{"formula": "tetragonal GeIrSc", "sg": "P4/nmm, No. 129", "xc": "r2SCAN", "reflectance dip wavelength [nm]": 670, "dip reflectivity R_dip [%]": 37}
{"formula": "hexagonal BiGa3", "sg": "P63/mmc, No. 194", "xc": "r2SCAN", "reflectance dip wavelength [nm]": 490, "dip reflectivity R_dip [%]": 76}
{"formula": "cubic CaCoLa3", "sg": "Pm-3m, No. 221", "xc": "r2SCAN", "reflectance dip wavelength [nm]": 650, "dip reflectivity R_dip [%]": 50}
{"formula": "cubic In8IrO8", "sg": "Fm-3m, No. 225", "xc": "r2SCAN", "reflectance dip wavelength [nm]": 630, "dip reflectivity R_dip [%]": 15}
{"formula": "LaZn2P2", "sg": "P-3m1", "xc": "r2SCAN", "reflectance dip wavelength [nm]": 750, "dip reflectivity R_dip [%]": 22}
{"formula": "tetragonal IrTi2Zn", "sg": "P4/mmm, No. 123", "xc": "r2SCAN", "reflectance dip wavelength [nm]": 400, "dip reflectivity R_dip [%]": 41}
{"formula": "tetragonal CaIn5Pt", "sg": "P4/mmm, No. 123", "xc": "r2SCAN", "reflectance dip wavelength [nm]": 450, "dip reflectivity R_dip [%]": 58}
{"formula": "trigonal Au2CaGa2Sc", "sg": "P-3m1, No. 164", "xc": "r2SCAN", "reflectance dip wavelength [nm]": 440, "dip reflectivity R_dip [%]": 42}
{"formula": "ScTiPd2", "sg": "Fm-3m", "xc": "r2SCAN", "reflectance dip wavelength [nm]": 480, "dip reflectivity R_dip [%]": 25}
{"formula": "rhombohedral PS3Sc8Se4", "sg": "R-3m, No. 166", "xc": "r2SCAN", "reflectance dip wavelength [nm]": 460, "dip reflectivity R_dip [%]": 13}
{"formula": "TiNi2Cu", "sg": "Pmmn", "xc": "r2SCAN", "reflectance dip wavelength [nm]": 470, "dip reflectivity R_dip [%]": 54}
{"formula": "CaFeRuB2", "sg": "I-4m2", "xc": "r2SCAN", "reflectance dip wavelength [nm]": 460, "dip reflectivity R_dip [%]": 32}